First-principles data

## PbN2I2 [C2/m]
r2SCAN+rVV10 results
calculated VBM–CBM gap: 2.94 eV

## Bi1 O3 Sc1 [C2/m]
MACE-MPA-0 (machine-learned potential) results
E_form: -2.52 eV per atom

## H3 O3 Y1 [R-3]
r2SCAN shifted to the HSE06 gap results
static refractive index n(0): 1.63
ε_inf: 2.65
n(589 nm): 1.64
optical birefringence (λ → ∞): 0.003
double refraction for 589 nm light: 0.003
Abbe number (νd): 62

## HgP2 [R3m]
HSE06 + spin-orbit coupling results
intrinsic Seebeck coefficient at 600 K: -356 μV/K
intrinsic Seebeck coefficient at 900 K: -216 μV/K